Task: estimate the PET-OMat-S (machine-learned potential) result for Pb3P4 (P-43m).
Answer: longitudinal wave speed c_L in a polycrystal 3.004 km/s, transverse sound velocity v_t of the polycrystalline aggregate 1.760 km/s and θ_D from elastic constants 190.8 K

Task: estimate the r²SCAN+rVV10 result for VN(100) (Fm-3m) on Cu2HgSiTe4(001) (I-42m).
Answer: minimum interfacial distance 1.97 Å and dipole-induced potential shift at the interface -0.52 eV

Task: estimate the r2SCAN result for CuIn (Cmcm).
Answer: hyperbolic bandwidth 0.00 eV and average imaginary part of the interband relative permittivity (800–2500 nm) 41

Q: What does N12 give for a neutral nickel vacancy defect (Vac_Ni) (site 1 of 3) in TaRhNi2 (Amm2) (32-atom cell, chemical potentials of the pure elements) (remark: doubtful: it includes the strain energy of another functional's geometry)?
A: The defect formation enthalpy ΔH_f is 2.34 eV.

Task: estimate the r²SCAN+rVV10 result for BaCaZnP2 (Cmc21).
Answer: volume per atom 26.4 A^3/atom

Task: estimate the r2SCAN result for NaMg4(AsO4)3 (I-42d).
Answer: E(VB) − E(VB−1) 0.00 eV

Task: estimate the r2SCAN result for CsSnFBr2 (P21/m).
Answer: calculated bandgap 3.20 eV

Task: estimate the HSE06 result for NaMn3Br8 (C2/m).
Answer: max abs(m) in Mn atomic spheres 4.52 Bohr magnetons

Task: estimate the r2SCAN result for Ag2SeO4 (Fddd).
Answer: electron effective mass for density of states calculations 0.36 m₀, N_C (300 K) 5.5e+18 cm⁻³, gap to the next-higher conduction band 3.65 eV, effective hole mass 4.0 m₀, valence band DOS mass 8.5 m₀ and N_v at 300 K 6.2e+20 cm⁻³

Task: estimate the r2SCAN result for Ba4Ag3Zn (Pmm2).
Answer: electron occupation of the 5p subshell per barium atom 6.0, occupied Ba 5p band centre relative to E_F -14.45 eV, electron occupation of the 4d subshell per silver atom 9.9, occupied Ag 4d band centre relative to E_F -4.97 eV, electron occupation of the 3d subshell per zinc atom 10 and occupied Zn 3d band centre relative to E_F -7.34 eV

Task: estimate the r2SCAN result for Hf2NiAl8 (P4/mmm).
Answer: elastic modulus c11 223 GPa, elastic modulus c12 48.7 GPa, elastic modulus c13 76.7 GPa, elastic modulus c33 205 GPa, elastic modulus c44 68.4 GPa and elastic modulus c66 78.0 GPa

Task: estimate the LDA result for a molybdenum-on-silicon substitution (Mo_Si) in ε-iron monosilicide (P213) (on 1 of 16 sublattice sites) (remark: doubtful: the moment doesn't fit the electron count, so bands are partly filled on this k-mesh).
Answer: total spin magnetic moment of the cell 4.708 Bohr magnetons and maximum site-projected spin moment 1.004 Bohr magnetons

Q: What does PBEsol give for CaPtAgGe2 (I-4m2)?
A: The heat of formation is -0.53 eV/atom.

Q: What does r²SCAN+rVV10 shifted to the HSE06 gap give for C12H14N2S6 (P-1)?
A: The calculated offset of the absorption onset above the band gap is 0.10 eV and the absorption threshold for vertical transitions at α = 10 μm⁻¹ is 1.86 eV.

Task: estimate the r²SCAN+rVV10 result for RbAgMg2Br6 (C2/c).
Answer: calculated bandgap 3.57 eV

Q: What does PET-OMat-S (machine-learned potential) give for Sc2MnCuC (P4/mmm) (remark: not the ground state)?
A: The lowest optical phonon frequency at Γ (imaginary shown as negative) is 89.33 cm-1.